Calculated properties

compound, symmetry, system, method, remark, result
film of fcc Au(111) on zircon-type TbPO₄(110), -, -, r²SCAN+rVV10 with HSE06 band edges, this method failed a lab check: a barrier's change between two metals on one substrate; 4f levels left out, Schottky barrier to the conduction band 3.97 eV; Schottky barrier to the valence band 3.94 eV
Ibam Na3AgO2(110) on I-42d CuGaSe2(101), -, -, r²SCAN+rVV10, -, work of separation 1.70 J/m^2; shortest distance across the interface 1.83 Å; interface dipole barrier -3.22 eV
Pb2CdHgSe4, P3m1, -, DFT-PBEsol, -, mean atomic volume 32.8 Å³/atom
AgCuTiSe₃ (silver copper titanium selenide), P2₁/m, -, DFT-r2SCAN, -, energy above the hull (EAH) 46 meV atom⁻¹; atomization energy per atom 3.86 eV atom⁻¹; theoretical density 5.98 g cm⁻³
LiTlZn2O4, Pmn21, -, r²SCAN+rVV10, -, theoretical density 6.75 g cm⁻³; energy relative to competing phases 16 meV atom⁻¹; atomization energy per atom 3.82 eV atom⁻¹
CaTi₂O₅ (calcium titanium oxide), Pmmn, -, DFT-r2SCAN, -, ν of the strongest IR band 555 1/cm; highest infrared intensity among the vibrational modes 2141 km/mol; total IR intensity 8262 km/mol; highest polar longitudinal optical phonon frequency 969 1/cm
intermetallic Ta₂RhCu₅, Amm2, -, DFT-r2SCAN, -, D(E) averaged from about 0.4 eV below to about 0.4 eV above E_F 0.685 states/eV per atom
intermetallic La₆RuIrPt₂, R3, -, DFT-r2SCAN, -, elastic stiffness constant C11 70.1 GPa; elastic stiffness constant C12 40.2 GPa; elastic stiffness constant C13 35.8 GPa; elastic stiffness constant C33 62.5 GPa; elastic stiffness constant C44 21.2 GPa; elastic stiffness constant C14 -0.6 GPa
Pr₂SiO₄(CN₂), P1̄, -, DFT-r2SCAN, -, F_vib including zero-point energy at 50 K 88 meV atom⁻¹; F_vib including zero-point energy at 100 K 86 meV atom⁻¹; F_vib including zero-point energy at 200 K 77 meV atom⁻¹; F_vib including zero-point energy at 298 K 61 meV atom⁻¹; F_vib including zero-point energy at 600 K -21 meV atom⁻¹; F_vib including zero-point energy at 1000 K -182 meV atom⁻¹
SrCuSeF, P4/nmm, "V_Cu, in the growth that favours it most", r²SCAN with HSE06 band edges, -, defect formation energy at mid-gap -0.63 eV
CdInPS, R3m, Cr_In, the study of a defect in HSE06 (with r²SCAN+rVV10's lattice and size correction), -, "HSE06 donor charge transition level below the conduction band minimum 1.13 eV; acceptor transition level of the defect above the valence band maximum (HSE06) 1.08 eV; HSE06 trap depth of the deepest defect level, relative to the nearest band edge 0.49 eV"
intermetallic ScZnGa₄, Immm, -, DFT-r2SCAN, -, Ga–Ga nearest-neighbor distance 2.55 Å; nearest-neighbour Zn–Ga distance 2.85 Å; nearest-neighbour Sc–Zn distance 2.90 Å